First-principles data

MgIrO<sub>4</sub> (#14)
functional: r2SCAN
conventional cell volume (Z = 2): 129.8 Å³

Tl3Ni2MnCl9 (R3m)
functional: r²SCAN+U+rVV10
conventional cell volume (hexagonal axes): 1069 Å³
number of formula units Z: 3
volume per atom: 23.75 Å³

PbSn5Se6 (C2/m)
functional: HSE06
conventional cell volume (24 atoms): 656.8 Å³

LaNi<sub>2</sub>O<sub>3</sub>(NO<sub>2</sub>) (#2)
functional: r²SCAN+U
conventional cell volume: 236.9 Å³
number of formula units Z: 2

CuAl<sub>2</sub>O<sub>4</sub> spinel
functional: r2SCAN
conventional cell volume (Z = 8): 527.5 Å³

Ba<sub>2</sub>Sb<sub>2</sub>O<sub>7</sub> (#74)
functional: r2SCAN
conventional cell volume: 652.1 Å³
number of formula units Z: 4

wurtzite ZnS (P63mc)
functional: r2SCAN
conventional cell volume (4 atoms): 78.28 Å³

M-type LuTaO<sub>4</sub> (#15)
functional: PBEsol
conventional cell volume (24 atoms): 280.9 Å³